| Crystal | Symmetry | Functional | Remark | Result |
|---|---|---|---|---|
| ZrCrTa2C4 | C2/m | DFT-PBEsol | doubtful: it relaxed to a cell whose proportions differ from the given one's by over 8%; another spin order may be lower | magnetic moment 1.93 μB/formula unit |
| CsSnBr3 | R3c | DFT-r2SCAN | - | magnetic moment per formula unit 0.00 μB |